Simulation summary

Task: estimate the HSE result for BiGeSbO6 in P312.
Answer: total spin moment 0.00 μB/formula unit

Task: estimate the PBE+D3 result for InGdBa2Te5 in Cmc21 (remark: in its own antiferromagnetic order).
Answer: net magnetic moment 0.00 μB per formula unit

Q: What does HSE give for HgS in P3121?
A: The total magnetic moment per formula unit is 0.00 μB.

Task: estimate the GGA-PBE result for scheelite-type ReRbO4.
Answer: total spin moment 0.00 μB per formula unit

Task: estimate the r²SCAN result for Ag2PbO2 in C2/c.
Answer: magnetic moment per formula unit 0.00 μB

Q: What does r²SCAN give for NbHoGe in P4/nmm (remark: 4f moments left out)?
A: The magnetic moment per formula unit is 0.67 μB.

Task: estimate the GGA-PBEsol result for UGeSe in I4/mmm (remark: other calculations of this phase find no net moment).
Answer: total magnetic moment 1.80 μB/formula unit

Q: What does r2SCAN+rVV10 give for GaAsHBr in P3m1?
A: The net moment per formula unit is 0.00 μB.

Q: What does mBEEF give for CrSb3Se6S2 in C2/m (remark: another spin order may be lower)?
A: The total magnetic moment per formula unit is 2.14 μB.

Q: What does r²SCAN give for V2ZnLi2O7 in P-421m?
A: The net moment per formula unit is 0.00 μB.

Task: estimate the r²SCAN result for Rh3F4 in P-1.
Answer: net moment 0.00 μB per formula unit

Q: What does r²SCAN give for Al3NiCo2Zr3 in P-62m?
A: The total spin moment is 0.00 μB per formula unit.

Q: What does r2SCANh give for MoCu2O4 in Fddd?
A: The net magnetic moment is 0.00 μB/formula unit.

Task: estimate the vdW-DF-C09 result for HfZr2VS8 in P3m1 (remark: another spin order may be lower).
Answer: magnetic moment 1.00 μB per formula unit

Task: estimate the r²SCAN result for MnFe8 in I4/mmm.
Answer: magnetic moment 16.90 μB/formula unit

Task: estimate the r²SCAN result for Cu2ZrSi2 in I4/mmm.
Answer: total spin moment 0.00 μB/formula unit

Q: What does r²SCAN give for PtNiP4 in Pna21?
A: The net magnetic moment is 0.00 μB/formula unit.

Task: estimate the r²SCAN result for AlNiCo2 in I-4m2.
Answer: magnetic moment 3.89 μB/formula unit

Task: estimate the r2SCAN+rVV10 result for Ir2CsP2 in I4/mmm.
Answer: magnetic moment per formula unit 0.00 μB

Task: estimate the r2SCAN+rVV10 result for GdKS2 in R-3m.
Answer: net moment per formula unit 0.00 μB

Task: estimate the r2SCAN+rVV10 result for Sn3S in Pmm2.
Answer: magnetic moment per formula unit 0.00 μB

Task: estimate the r²SCAN result for TiCeBa2O6 in C2/m.
Answer: total magnetic moment per formula unit 0.00 μB

Q: What does optB86b-vdW give for Se12ClF71 in P1?
A: The total spin moment is 0.00 μB/formula unit.

Task: estimate the GGA-PBE result for Pd11Fe4Ce in C2/m.
Answer: total magnetic moment 0.00 μB per formula unit